Simulation summary

| formula | symmetry | functional | remark | result |
|---|---|---|---|---|
| Rb2K2Nb4V2O17 | P-3m1 | r2SCAN+rVV10 | - | unit cell volume 392.0 Å³; number of atoms in the cell 27; volume per atom 14.52 Å³ |
| Rb₂MnVO₄ | I4̄, No. 82 | r²SCAN | - | unit cell volume (16 atoms) 272.8 Å³ |
| Sc₂B | R3̄m, No. 166 | r²SCAN | - | unit-cell volume (hexagonal axes, Z = 3) 182.2 Å³ |
| (C₄N₂Cl₄)(Cl₂)₂ | P1̄, No. 2 | r2SCAN+D4 | - | conventional cell volume 295.3 Å³; number of formula units Z 1 |
| Sn₂Se₃ | Cc, No. 9 | r2SCAN+rVV10 | - | unit cell volume 627.4 Å³; number of formula units Z 4; volume per atom 31.37 Å³ |
| HfZrIr₂As₂ | P4̄m2, No. 115 | GGA-PBEsol | - | unit cell volume (6 atoms) 112.7 Å³ |
| Pb₃ZnSSe₃ | Cm, No. 8 | r²SCAN | - | unit cell volume 455.9 Å³; number of atoms in the cell 16 |
| LuAgS₂ | C2, No. 5 | GGA-PBEsol | - | conventional cell volume (Z = 2) 163.2 Å³ |
| TaP | P-6m2 | SCAN | - | cell volume 31.11 Å³; number of formula units Z 1 |
| Ba2Ge17 | Fd-3m | r²SCAN | - | volume of the conventional unit cell 4014 Å³; number of formula units Z 8 |
| Co2Ni5Pd | Pm | EAM (force field) | - | unit cell volume 92.37 Å³; number of formula units Z 1 |
| MgNiAu₆ | P4/mmm, No. 123 | r²SCAN | - | unit cell volume 132.2 Å³; number of formula units Z 1 |
| In₂CrO₆ | I4̄2m, No. 121 | LAK | - | volume of the unit cell 226.5 Å³; number of formula units Z 2 |
| YB2C2 | P4/mbm | GGA-PBEsol | - | unit cell volume 99.66 Å³; number of formula units Z 2 |
| PbFCl-type CaFCl | - | r²SCAN | - | volume of the conventional unit cell (Z = 2) 102.7 Å³ |
| NiGa₂O₄ | I4/mmm, No. 139 | PET-OMat-S (machine-learned potential) | - | unit-cell volume (14 atoms) 151.8 Å³ |
| Ag₃Sc₃AlS₈ | R3̄m, No. 166 | r²SCAN | - | cell volume V (hexagonal axes) 893.7 Å³; number of formula units Z 3 |
| MgCd4Se3S2 | C2 | GGA-PBEsol | - | unit cell volume 524.9 Å³; number of formula units Z 2 |
| Ta2NbN3 | P-62c | LAK | - | cell volume V (Z = 2) 140.7 Å³; volume per atom 11.72 Å³ |
| tetragonal CHN | - | r2SCAN+D3(BJ) | doubtful: two programs disagree under rVV10 | conventional cell volume (6 atoms) 77.04 Å³; volume per atom 12.84 Å³ |
| Pd₅Pt | P6̄2m, No. 189 | HSE12s | - | unit cell volume (Z = 1) 89.68 Å³; volume per atom 14.95 Å³ |
| In₄Se₃S | P3m1, No. 156 | r2SCAN+D3(BJ) | - | cell volume 229.7 Å³; number of formula units Z 1 |
| KTbTe₂ | R3̄m, No. 166 | r2SCAN+rVV10 | - | unit-cell volume (hexagonal axes) 421.8 Å³; number of formula units Z 3 |
| BePr₃PTe₄ | P4̄3m, No. 215 | PET-OMat-S (machine-learned potential) | - | unit cell volume 303.9 Å³; number of formula units Z 1; volume per atom 33.77 Å³ |
| SnS₂O₇ | C2, No. 5 | GGA-PBE | - | conventional cell volume 354.6 Å³; number of atoms in the cell 20; volume per atom 17.73 Å³ |
| CrNiAs | P6̄2m, No. 189 | MACE-MPA-0 (machine-learned potential) | - | unit cell volume (9 atoms) 121.1 Å³ |
| AsS₅F | P1, No. 1 | r2SCAN+rVV10 | - | unit cell volume 159.5 Å³; number of atoms in the cell 7; volume per atom 22.79 Å³ |
| C₅H₇Br₂ClN₂O | P2₁/c, No. 14 | r2SCAN+rVV10 | - | cell volume (72 atoms) 901.4 Å³; volume per atom 12.52 Å³ |
| β-brass (CuZn) | Pm-3m | PET-OMAD-S (machine-learned potential) | - | unit-cell volume (2 atoms) 24.62 Å³; volume per atom 12.31 Å³ |
| LaRuGa₅ | P4/mmm, No. 123 | r²SCAN | - | cell volume 136.6 Å³; number of atoms in the cell 7 |
| Li₄SbNbO₆ | C2, No. 5 | GGA-PBE | - | volume of the conventional unit cell (24 atoms) 261.0 Å³; volume per atom 10.87 Å³ |
| Hf₂ScRu₄In | P2/m, No. 10 | GGA-PBEsol | - | unit cell volume 259.4 Å³; number of atoms in the cell 16 |